Within r2SCAN, ZnAg6F12 (#148) is found to have an isochoric heat capacity (50 K) of 139 J/(mol K), an isochoric heat capacity (100 K) of 279 J/(mol K), an isochoric heat capacity (200 K) of 399 J/(mol K), an isochoric heat capacity (298 K) of 435 J/(mol K), an isochoric heat capacity (600 K) of 464 J/(mol K) and an isochoric heat capacity (1000 K) of 469 J/(mol K).
Within r2SCAN, TaNb12Pt3 (Pmmm) is found to have an energy above hull of 7 meV/atom, a cohesive energy of 6.75 eV/atom, a states at Fermi level of 0.94 per eV per atom, an unenhanced Sommerfeld coefficient of 35.5 mJ/(mol K²), a density of 11.11 g/cm³ and a formation energy with spin-orbit coupling of -0.373 eV/atom.